First-principles data

| Crystal | Space group | Case | Functional | Frequency at 50% cumulative lattice thermal conductivity for 100 nm grains [cm⁻¹] | Frequency at 90% cumulative lattice thermal conductivity for 100 nm grains [cm⁻¹] |
|---|---|---|---|---|---|
| WO2F | C2/c | at 300 K | r²SCAN+U | 105 | 312 |
| BaPr$_2$CuO$_5$ | P4/mbm, no. 127 | at 600 kelvin | r2SCAN | 79 | 386 |
| Li$_2$SrGeS$_4$ | I-42m, no. 121 | at 600 kelvin | r2SCAN | 66 | 187 |
| V$_8$N | P4$_2$/mnm, no. 136 | at 300 kelvin | r2SCAN | 158 | 239 |
| Nd$_3$NiGaS$_7$ | P6$_3$, no. 173 | at 600 kelvin | r2SCAN | 39 | 101 |
| As$_2$SeS$_2$ | P2$_1$/c, no. 14 | at 300 kelvin | r²SCAN+rVV10 | 37 | 142 |
| olivine LiInGeO$_4$ | - | at 300 kelvin | r2SCAN | 64 | 188 |
| OsSbSe | P21/c | at 600 K | r2SCAN | 86 | 151 |
| Sr2CaIrO6 | P21/c | at 300 K | r2SCAN | 61 | 143 |
| Ba$_2$SnS$_3$F$_2$ | Pnma, no. 62 | at 300 kelvin | r2SCAN | 47 | 120 |
| NiV$_2$Te$_2$O$_{10}$ | P-1, no. 2 | at 300 kelvin | r²SCAN+U | 76 | 305 |
| Ba$_2$YAuO$_6$ | Fm-3m, no. 225 | at 600 kelvin | r2SCAN | 100 | 287 |
| SrAl2(PO4)2F2 | P212121 | at 600 K | r2SCAN | 106 | 428 |
| smithsonite (ZnCO3) | R-3c | at 300 K | r2SCAN | 104 | 256 |
| NiGa$_2$Te$_4$ | P1, no. 1 | at 300 kelvin | r²SCAN+rVV10 | 40 | 70 |
| Pt$_6$Si$_5$ | P2$_1$/m, no. 11 | at 600 kelvin | r2SCAN | 44 | 116 |